{"formula": "NdTa2O6F", "sg": "Imma", "xc": "HSE06, on r2SCAN's cells", "remark": "4f levels left out", "HSE06 gap pressure coefficient ∂E_g/∂p [meV per GPa]": 17.9, "dE_g/d(ln V) (HSE06) [eV]": -2.69}